a-HfO2 with a Cd3Al overlayer; r2SCAN (remark: a learned potential made the glass); work function of the parted electrode: 3.993 eV; unrelaxed work of separation: 1.014 J/m²
a-HfO2 with a Bi3Lu overlayer; r2SCAN (remark: a learned potential made the glass); work function of the parted electrode: 3.624 eV; unrelaxed work of separation: 1.332 J/m²
a-ZrO2 with a crystalline V3WN4 overlayer, interfacial oxygen 7 nm⁻²; r2SCAN (remark: a learned potential made the glass); work function of the parted electrode: 6.560 eV
a-HfO2 with a crystalline Mo3WN4 overlayer; r2SCAN (remark: a learned potential made the glass); work function of the parted electrode: 4.866 eV; unrelaxed work of separation: 2.359 J/m²
a-ZrO2 with a Lu3Ti overlayer; r2SCAN (remark: a learned potential made the glass); work function of the parted electrode: 3.187 eV; unrelaxed work of separation: 4.862 J/m²
a-ZrO2 with a Ba3Cd overlayer; r2SCAN (remark: a learned potential made the glass); work function of the parted electrode: 2.360 eV